r2SCAN meta-GGA gives cubic SnO2 (Pa-3) a volume of the conventional unit cell (12 atoms) of 133.0 Å³.
r²SCAN+rVV10 gives InYBa2Te5 (Cmc21) a unit cell volume of 1310 Å³ and a number of formula units Z of 4.